Task: estimate the SevenNet-l3i5 (machine-learned potential) result for YScAl$_2$N$_4$ (#65).
Answer: unit cell volume (16 atoms) 178.6 Å³

Task: estimate the HSE12s+SOC result for NbW$_2$MoC$_4$ (#35).
Answer: unit cell volume 166.9 Å³ and number of formula units Z 2

Q: What does r2SCAN+rVV10 give for Ho$_2$PdO$_4$ (#64)?
A: The cell volume is 359.2 Å³ and the number of atoms in the cell is 28.

Q: What does r2SCAN give for Na$_3$Li$_4$SrAg$_2$Mg$_2$Te$_8$ (#6)?
A: The unit cell volume is 577.6 Å³ and the number of atoms in the cell is 20.

Q: What does HISS give for Ti2BiAs3 (Fmm2)?
A: The conventional cell volume (24 atoms) is 435.8 Å³ and the volume per atom is 18.16 Å³.

Q: What does r2SCAN give for SrNiPdGeSi (Pma2)?
A: The conventional cell volume is 357.3 Å³, the number of formula units Z is 4 and the volume per atom is 17.86 Å³.

Task: estimate the PBEsol result for Y2ScCuAg2O6 (C2).
Answer: unit cell volume (Z = 2) 357.4 Å³

Task: estimate the HSE06 result for MgBe$_2$Zn$_2$S$_5$ (#160).
Answer: cell volume (hexagonal axes, 30 atoms) 544.9 Å³ and volume per atom 18.16 Å³

Task: estimate the r2SCAN result for Ba$_2$Zn$_2$GeSn (#187).
Answer: unit cell volume 178.4 Å³ and number of formula units Z 1

Q: What does r2SCAN+rVV10 give for Cs$_2$PbHgF$_6$ (#148)?
A: The unit cell volume (hexagonal axes, 30 atoms) is 610.8 Å³.

Task: estimate the PET-OMat-S (machine-learned potential) result for ZrAuGa (#186).
Answer: unit cell volume (6 atoms) 113.3 Å³

Task: estimate the r2SCAN result for ScCoSi (#62).
Answer: unit-cell volume 174.4 Å³ and number of formula units Z 4

Task: estimate the r2SCAN+D3(BJ) result for C$_{28}$H$_{32}$HgO$_9$ (#5).
Answer: conventional cell volume (Z = 2) 1274 Å³ and volume per atom 9.101 Å³

Task: estimate the PBEsol result for CaLa$_2$Ga$_3$ (#123).
Answer: volume of the unit cell 149.1 Å³, number of atoms in the cell 6 and volume per atom 24.86 Å³

Task: estimate the PBEsol result for purple plague (AuAl2) (Fm-3m).
Answer: volume of the conventional unit cell 216.0 Å³, number of atoms in the cell 12 and volume per atom 18.00 Å³

Q: What does PBEsol give for cobalt distannide (#140)?
A: The unit-cell volume is 212.8 Å³, the number of formula units Z is 4 and the volume per atom is 17.74 Å³.

Task: estimate the r2SCAN result for NaPr(SeO$_4$)$_2$ (#2).
Answer: unit cell volume 342.2 Å³ and number of atoms in the cell 24

Q: What does EAM (force field) give for W$_2$MoCo (#166)?
A: The unit cell volume (hexagonal axes) is 190.8 Å³ and the number of atoms in the cell is 12.

Task: estimate the r2SCAN+U result for InMoO$_3$ (#2).
Answer: cell volume V (10 atoms) 129.2 Å³

Q: What does AM05 give for Mn$_2$RhIn (#216) (remark: not the ground state)?
A: The conventional cell volume (Z = 4) is 240.2 Å³ and the volume per atom is 15.01 Å³.

Q: What does r2SCAN give for Ni$_2$SiGe (#4)?
A: The unit-cell volume is 95.66 Å³ and the number of formula units Z is 2.

Task: estimate the r2SCAN result for KLiRhF$_5$ (#15).
Answer: volume of the unit cell (Z = 4) 447.4 Å³

Task: estimate the MACE-MPA-0 (machine-learned potential) result for Os2PO5 (I41/amd).
Answer: unit-cell volume (Z = 4) 381.3 Å³

Q: What does r2SCAN give for Mn$_2$Ni (#139)?
A: The unit cell volume (Z = 2) is 78.48 Å³.

Task: estimate the PBEsol result for PbCdSn$_2$Se$_4$ (#67).
Answer: unit cell volume (Z = 4) 829.2 Å³

Q: What does r2SCAN-L give for K$_2$TaRuO$_6$ (#225) (remark: not the ground state)?
A: The cell volume V is 494.1 Å³, the number of formula units Z is 4 and the volume per atom is 12.35 Å³.

Q: What does r2SCAN give for Ca$_3$Ni$_2$Ga$_3$ (#63)?
A: The conventional cell volume is 659.2 Å³, the number of atoms in the cell is 32 and the volume per atom is 20.60 Å³.

Q: What does r2SCAN give for TlTaF$_6$ (#148)?
A: The conventional cell volume (hexagonal axes, Z = 3) is 467.3 Å³.

Q: What does r2SCAN give for Na$_2$Zn$_2$O$_3$ (#96)?
A: The unit cell volume (28 atoms) is 354.8 Å³ and the volume per atom is 12.67 Å³.

Q: What does PBEsol+D3 give for Au$_2$AlGaS$_4$ (#23) (remark: doubtful: it relaxed to a cell whose proportions differ from the given one's by over 8%)?
A: The unit cell volume (16 atoms) is 310.9 Å³.

Q: What does r2SCAN give for V$_7$Si (#139)?
A: The unit cell volume (Z = 2) is 209.8 Å³ and the volume per atom is 13.11 Å³.

Task: estimate the vdW-DF3-opt1 result for CsBiTe2 (R3m).
Answer: cell volume (hexagonal axes, 12 atoms) 478.5 Å³